Simulation summary

[r2SCAN+rVV10] RbNaPa2S5 in #140: nearest neighbours (Na–S) = 2.60 Å, nearest neighbours (Pa–S) = 2.69 Å, nearest neighbours (Rb–S) = 3.56 Å
[r2SCAN+rVV10] BiTeCl in #156: nearest neighbours (Bi–Cl) = 2.97 Å, nearest neighbours (Bi–Te) = 3.01 Å
[r2SCAN+rVV10] C16H12N8Zn in #15: nearest neighbours (C–H) = 1.08 Å, nearest neighbours (C–N) = 1.17 Å, nearest neighbours (C–C) = 1.38 Å, nearest neighbours (Zn–N) = 2.11 Å
[r2SCAN] Na5Am3O8 in #166: nearest neighbours (Am–O) = 2.25 Å, nearest neighbours (Na–O) = 2.43 Å
[r2SCAN] CaAg2Zn2 in #139: nearest neighbours (Zn–Zn) = 2.44 Å, nearest neighbours (Ag–Zn) = 2.63 Å, nearest neighbours (Ca–Zn) = 3.24 Å
[r2SCAN] RbNa2Cd2F7 in I4/mmm: nearest neighbours (Cd–F) = 2.17 Å, nearest neighbours (Na–F) = 2.25 Å, nearest neighbours (Rb–F) = 3.16 Å
[r2SCAN] PtSn6Sb in C2/m: nearest neighbours (Pt–Sn) = 2.65 Å, nearest neighbours (Sn–Sn) = 2.91 Å, nearest neighbours (Sn–Sb) = 3.00 Å
[r2SCAN+rVV10] K3LaTb2Se6 in #12: nearest neighbours (Tb–Se) = 2.90 Å, nearest neighbours (La–Se) = 3.00 Å, nearest neighbours (K–Se) = 3.23 Å
[r2SCAN+rVV10] C16H13NO4 in #2: nearest neighbours (C–H) = 1.08 Å, nearest neighbours (O–N) = 1.22 Å, nearest neighbours (C–O) = 1.23 Å, nearest neighbours (C–C) = 1.35 Å
[r2SCAN] Sc2MgHf in R-3m: nearest neighbours (Sc–Hf) = 3.15 Å, nearest neighbours (Mg–Mg) = 3.23 Å
[r2SCAN+rVV10] Na4Ba3As4 in #71: nearest neighbours (As–As) = 2.51 Å, nearest neighbours (Na–As) = 2.94 Å, nearest neighbours (Ba–As) = 3.38 Å, nearest neighbours (Na–Ba) = 3.44 Å
[r2SCAN] La6CuIn2 in P-62m: nearest neighbours (La–Cu) = 2.99 Å, nearest neighbours (La–In) = 3.42 Å
[r2SCAN+rVV10] C17H16N2O5 in #9: nearest neighbours (C–H) = 1.08 Å, nearest neighbours (C–O) = 1.21 Å, nearest neighbours (O–N) = 1.23 Å, nearest neighbours (C–C) = 1.38 Å, nearest neighbours (C–N) = 1.41 Å
[r2SCAN] PdGa2 in #64: nearest neighbours (Pd–Ga) = 2.57 Å
[r2SCAN] KRh(SeO4)2 in R-3: nearest neighbours (Se–O) = 1.62 Å, nearest neighbours (Rh–O) = 2.02 Å, nearest neighbours (K–O) = 2.93 Å
[r2SCAN+rVV10] Sb3As2 in #166: nearest neighbours (Sb–As) = 2.89 Å